{"compound": "SrMg₁₄ZnO₁₆", "space_group": "I4/mmm", "method": "hybrid DFT (HSE06)", "V/N [Å³ per atom]": 9.9}